DFT results

BaYSe$_{2}$F (P4/mmm) was studied in GGA-PBEsol, where its unit cell volume (5 atoms) equals 132.0 Å³.

K$_{2}$Mg$_{2}$SbBi (P4mm) was studied in r²SCAN, where its unit-cell volume equals 196.5 Å³ and its number of formula units Z equals 1.

Within GGA-PBEsol, Mg$_{4}$S$_{2}$SeTe (P3m1) (remark: doubtful) is found to have a volume of the conventional unit cell of 206.6 Å³ and a number of atoms in the cell of 8.

Within SevenNet-l3i5 (machine-learned potential), NaH$_{2}$Sb$_{3}$O$_{9}$ (P$\bar{1}$) is found to have a unit cell volume of 414.1 Å³ and a number of formula units Z of 2.

Within r2SCAN+rVV10, ZnAl2Se4 (Pm) is found to have a cell volume V (Z = 1) of 167.2 Å³.

SnGe3C2 (P3m1) was studied in r²SCAN, where its cell volume equals 101.9 Å³ and its number of atoms in the cell equals 6.

Within r²SCAN, GaAl$_{4}$N$_{5}$ (P3m1) is found to have a unit cell volume (10 atoms) of 106.1 Å³.

Within r²SCAN, Sc3ZnGa3Ge2 (P-62m) is found to have a unit-cell volume of 158.1 Å³ and a number of atoms in the cell of 9.

Within OFR2, neptunium monoselenide (NpSe) (Fm$\bar{3}$m) is found to have a unit-cell volume of 190.4 Å³ and a number of formula units Z of 4.

Ag$_{11}$V$_{12}$O$_{36}$ (C2) was studied in r²SCAN, where its cell volume (Z = 2) equals 1716 Å³.

Al$_{2}$P (P$\bar{3}$m1) was studied in optB86b-vdW, where its unit cell volume (Z = 2) equals 103.1 Å³ and its volume per atom equals 17.18 Å³.

GdNbSiN4 (Fddd) was studied in r²SCAN, where its unit cell volume equals 2957 Å³ and its number of atoms in the cell equals 224.

Within r²SCAN, lithium permanganate (LiMnO$_{4}$) (Cmcm) is found to have a unit-cell volume of 282.5 Å³ and a number of atoms in the cell of 24.

Gd$_{3}$Ga$_{5}$O$_{12}$ garnet was studied in vdW-DF3-opt2, where its conventional cell volume equals 1917 Å³ and its number of formula units Z equals 8.

Within GGA-PBEsol, AuTeI (P2$_{1}$/c) is found to have a conventional cell volume of 392.2 Å³ and a number of formula units Z of 4.

CaZrSe2 (P63/mmc) was studied in HSE, where its unit cell volume (Z = 2) equals 177.3 Å³.

Within r²SCAN, CuGaSi$_{2}$ (I4/mmm) is found to have a unit-cell volume of 249.1 Å³ and a number of atoms in the cell of 16.

Within WC, ZnIn$_{2}$ (Fm$\bar{3}$m) is found to have a unit-cell volume (12 atoms) of 275.9 Å³ and a volume per atom of 22.99 Å³.

Within r2SCAN+rVV10, In$_{2}$GeSe$_{2}$ (P3m1) is found to have a volume of the conventional unit cell (Z = 16) of 2245 Å³ and a volume per atom of 28.06 Å³.

TaSnPtS$_{6}$ (Cm) was studied in BEEF-vdW, where its volume of the conventional unit cell equals 421.8 Å³ and its number of formula units Z equals 2.

Within r²SCAN, K$_{2}$CrPuS$_{4}$ (P2/m) is found to have a volume of the conventional unit cell (Z = 1) of 191.8 Å³ and a volume per atom of 23.97 Å³.

Within GGA-PBEsol, In$_{3}$GaN$_{4}$ (Pm) is found to have a unit cell volume of 115.1 Å³ and a number of atoms in the cell of 8.

Within GGA-PBEsol, AsAlN2 (P3m1) is found to have a cell volume V of 54.71 Å³ and a number of formula units Z of 1.

Within HSE, thulium hafnate (Tm$_{2}$Hf$_{2}$O$_{7}$) (P1) is found to have a unit cell volume of 272.8 Å³, a number of atoms in the cell of 22 and a volume per atom of 12.40 Å³.

K$_{2}$Zr(BO$_{3}$)$_{2}$ (R$\bar{3}$m) was studied in HSE, where its unit cell volume (hexagonal axes) equals 431.0 Å³, its number of formula units Z equals 3 and its volume per atom equals 13.06 Å³.

Within GGA-PBEsol, Ta3Mn8Hg (P3m1) is found to have a unit cell volume of 152.6 Å³ and a number of formula units Z of 1.

Within r²SCAN, YScZrO$_{5}$ (P2$_{1}$/c) is found to have a unit cell volume (64 atoms) of 804.5 Å³ and a volume per atom of 12.57 Å³.

ZrTaGe2 (R-3m) was studied in revPBE, where its cell volume (hexagonal axes, 12 atoms) equals 236.6 Å³.

Within GGA-PBEsol, NiIn3 (P63/mmc) is found to have a cell volume V (8 atoms) of 184.2 Å³.

Within MACE-MPA-0 (machine-learned potential), Ti$_{8}$FeRuPd$_{2}$ (I4/mmm) is found to have a unit cell volume (24 atoms) of 372.3 Å³ and a volume per atom of 15.51 Å³.

Ca$_{2}$PbBr$_{6}$ (P$\bar{3}$1m) was studied in PBEsol+D3(BJ), where its conventional cell volume (Z = 1) equals 274.9 Å³ and its volume per atom equals 30.55 Å³.

Within GGA-PBEsol, CdHg$_{2}$ZnTe$_{4}$ (Cm) is found to have a unit cell volume of 522.4 Å³ and a number of atoms in the cell of 16.